Simulation summary

Task: estimate the r2SCAN+rVV10 result for K2LaAcTe4 (P2/m).
Answer: average atomic basin volume of potassium from Bader analysis 22.8 Å³, average atomic basin volume of lanthanum from Bader analysis 24.1 Å³, average atomic basin volume of actinium from Bader analysis 27.5 Å³ and average atomic basin volume of tellurium from Bader analysis 54.9 Å³

Q: What does r2SCAN+rVV10 give for Cu(001) deposited on CuAlO2(01−12) (remark: this method failed a lab check: a work of adhesion's change between two substrates)?
A: The work of separation (WoS) is 1.32 J m⁻², the work of adhesion Wad (at most 2γ_metal) is 1.32 J m⁻² and the angle of contact is 110 °.

Task: estimate the r2SCAN+rVV10 result for SbOF3 (P42/mnm).
Answer: shortest Sb–F bond length 1.86 Å and shortest Sb–O bond length 1.88 Å

Q: What does r2SCAN give for Sr2LaCu4O8 (Cmmm)?
A: The zz component of the Sr electric-field-gradient tensor in its principal axis system is 4.00 ×10²¹ V/m², the EFG asymmetry (Sr) is 0.79, the absolute value of the nuclear quadrupole coupling constant of strontium is 29.5 MHz, the highest nuclear quadrupole resonance frequency of strontium is 4.66 MHz, the zz component of the La electric-field-gradient tensor in its principal axis system is -15.6 ×10²¹ V/m² and the EFG asymmetry (La) is 0.00.

Q: What does r2SCAN give for a neutral vacancy on the Y sublattice (VY) (site 1 of 3) in Y5CN4 (R-3m) (cell size N_atoms = 30)?
A: The D(E) averaged from about 0.4 eV below to about 0.4 eV above EF is 0.552 states/eV per atom.

Q: What does r2SCAN give for the (210) surface of BeO (Fm-3m) (remark: perhaps lowered by a distortion)?
A: The surface energy is 0.47 J m⁻².

Q: What does r2SCAN give for ZrTi2N4 (Pnma)?
A: The V/N is 10.6 Å³/atom.

Task: estimate the r2SCAN + spin-orbit coupling result for electrons in Ru2NbAl (Fm-3m) (remark: The undoped crystal's own electrons and holes change the coefficient by 10 μV/K or more up to 10²⁰ per cm³ at 300 K, up to 10²⁰ at 600 K and up to 10²⁰ at 900 K, and the second set's often at heavier doping and lower temperature too. Those values, of which some even have their sign reversed, hang on the overlap, and on giving electrons and holes the same relaxation time. HSE06 gives these bands a gap of 0.19 eV).
Answer: (PF/τ)_max (300 K) 4.1 ×10¹⁰ W/(m K² s), (PF/τ)_max (600 K) 13 ×10¹⁰ W/(m K² s) and (PF/τ)_max (900 K) 27 ×10¹⁰ W/(m K² s)

Q: What does r2SCAN give for CrNi6Pt2 (C2/m)?
A: The mean net atomic charge of Cr from Bader analysis is 1.01 e, the mean net atomic charge of Ni from Bader analysis is 0.09 e and the mean net atomic charge of Pt from Bader analysis is -0.78 e.

Task: estimate the r2SCAN result for Zn2InPN4 (Pmn21).
Answer: calculated smallest direct gap 1.85 eV

Q: What does r2SCAN give for YNi3Rh2 (Cmmm)?
A: The orbital-resolved DOS at EF for Y 4d (eV⁻¹ per Y atom) is 0.22, the orbital-resolved DOS at EF for Ni 3d (eV⁻¹ per Ni atom) is 0.97 and the orbital-resolved DOS at EF for Rh 4d (eV⁻¹ per Rh atom) is 1.09.

Q: What does r2SCAN+rVV10 with HSE06 band edges give for Fm-3m NiO(100) grown on Pnma SrHfO3(010)?
A: The valence-band edge of NiO above that of SrHfO3 is 1.11 eV and the conduction-band edge of NiO above that of SrHfO3 is 0.00 eV.

Task: estimate the PBEsol+DMFT result for gamma TiAl.
Answer: highest long-lived on-site d-electron moment in the paramagnetic (PM) phase 0.308 Bohr magnetons, largest instantaneous d-shell magnetic moment 1.660 Bohr magnetons and quasiparticle mass renormalization 1.302

Task: estimate the r2SCAN result for V3Rh2Ir3 (Immm).
Answer: reflectivity at 450 nm 68 %, reflectivity at 550 nm 68 %, reflectivity at 633 nm 67 % and reflectivity at 650 nm 66 %

Task: estimate the r2SCAN result for Ag2HgSiSeS3 (P1) (NM calculation).
Answer: ΔEf -0.40 eV/atom

Q: What does r2SCAN+U give for La3Al2VO9 (C2/m)?
A: The net spin moment is 0.00 Bohr magnetons per atom.

Q: What does PBEsol give for Ba2SrCaCu (P4/mmm)?
A: The electrical resistivity at 300 K is 48.3 uOhm cm.

Task: estimate the r2SCAN result for LaY2Mg (Immm).
Answer: zz component of the La electric-field-gradient tensor in its principal axis system -6.26 ×10²¹ V/m², EFG asymmetry (La) 0.09, absolute value of the nuclear quadrupole coupling constant of lanthanum 31.2 MHz, highest nuclear quadrupole resonance frequency of lanthanum 6.68 MHz, zz component of the Y electric-field-gradient tensor in its principal axis system -4.07 ×10²¹ V/m² and EFG asymmetry (Y) 0.39

Q: What does r2SCAN+rVV10 give for KRaP (Pnma)?
A: The mean net atomic charge of K from Bader analysis is 0.72 e, the mean net atomic charge of Ra from Bader analysis is 1.27 e and the mean net atomic charge of P from Bader analysis is -2.00 e.

Task: estimate the r2SCAN with HSE06 band edges result for Mg incorporated on the Na sublattice (MgNa) in NASICON-type NaSn2(PO4)3 (R-3c).
Answer: zero-phonon line energy E_ZPL for capture of a hole by the defect with charge -1 3.56 eV, structural relaxation energy after a defect of charge -1 captures a hole 1.62 eV, mean phonon energy of the q → q + 1 hole-capture transition with q = -1 62 meV, classical barrier for nonradiative hole capture in charge state -1 0.58 eV, vertical emission energy for radiative hole capture by the -1 state 1.94 eV and full width at half maximum of the emission band at 300 K for hole capture at charge -1 0.82 eV

Q: What does r2SCAN give for a neutral Ru vacancy in V2Ru3Zn (P4/mmm) (site 1c at 0.5 0.5 0, Ru-rich)?
A: The ΔEf is 1.93 eV.

Q: What does r2SCAN+rVV10 give for Rb2FeTe2 (Ibam)?
A: The unsigned on-site spin magnetic moment (Fe, w/ SOC) is 3.38 Bohr magnetons.

Q: What does r2SCAN + spin-orbit coupling give for NaBeSb (P63/mmc) (remark: The undoped crystal's own electrons and holes change the coefficient by 10 μV/K or more up to 10¹⁸ per cm³ at 900 K, and the second set's often at heavier doping and lower temperature too. Those values hang on the gap, and on giving electrons and holes the same relaxation time. r2SCAN usually makes a gap too narrow. HSE06 gives these bands a gap of 1.27 eV)?
A: The undoped electrical conductivity over relaxation time along the a axis at 600 K is 0.00074 ×10¹⁸ per Ω m s, the undoped electrical conductivity over relaxation time along the a axis at 900 K is 0.037 ×10¹⁸ per Ω m s and the undoped electrical conductivity over relaxation time along the c axis at 900 K is 0.014 ×10¹⁸ per Ω m s.

Task: estimate the r2SCAN result for Sr6PN2F3 (C2/m).
Answer: stiffness coefficient c11 112 GPa, stiffness coefficient c12 24.2 GPa, stiffness coefficient c13 26.1 GPa, stiffness coefficient c22 77.7 GPa, stiffness coefficient c23 14.5 GPa and stiffness coefficient c33 65.5 GPa